Computed values

TcO3F (space group P21/c) by r2SCAN+rVV10 with independent particles and HSE06's gap, where absorption reaches 1 per μm → photon energy at which absorption reaches 1 per μm 3.94 eV
Ca(SCN)2 (space group P-421m), gap: HSE06, wavelength: 546, thickness: 500 by r2SCAN with independent particles and HSE06's gap, where absorption reaches 1 per μm (remark: by direct transitions alone, 0.24 eV above the indirect gap) → photon energy at which absorption reaches 1 per μm 4.53 eV
delafossite CuScO2 (space group R-3m), gap: HSE06, wavelength: 589, thickness: 500 by r2SCAN+rVV10 with independent particles and HSE06's gap, where absorption reaches 1 per μm (remark: by direct transitions alone, 0.05 eV above the indirect gap) → photon energy at which absorption reaches 1 per μm 3.64 eV
Ba2NH (space group R-3m), gap: HSE06, wavelength: 589, thickness: 500 by r2SCAN+rVV10 with independent particles and HSE06's gap, where absorption reaches 1 per μm (remark: by direct transitions alone, 0.31 eV above the indirect gap) → photon energy at which absorption reaches 1 per μm 2.24 eV
cubic perovskite CsCdF3 (space group Pm-3m), gap: own, wavelength: 589, thickness: 500 by r2SCAN with independent particles and r2SCAN's gap, where absorption reaches 1 per μm (remark: by direct transitions alone, 1.23 eV above the indirect gap) → photon energy at which absorption reaches 1 per μm 5.37 eV
rhombohedral LaGaO3 (space group R-3c), gap: HSE06, wavelength: 589, thickness: 500 by r2SCAN with independent particles and HSE06's gap, where absorption reaches 1 per μm (remark: by direct transitions alone, 0.19 eV above the indirect gap) → photon energy at which absorption reaches 1 per μm 5.66 eV
KTaMoO6 (space group Cmm2), gap: G0W0, wavelength: 285, thickness: 500 by r2SCAN with independent particles and G0W0's gap, where absorption reaches 1 per μm (remark: 0.87 eV above the gap) → photon energy at which absorption reaches 1 per μm 3.94 eV
Hg2SnF4 (space group I4/m) by r2SCAN+rVV10 with independent particles and HSE06's gap, where absorption reaches 1 per μm (remark: by direct transitions alone, 0.07 eV above the indirect gap) → photon energy at which absorption reaches 1 per μm 2.12 eV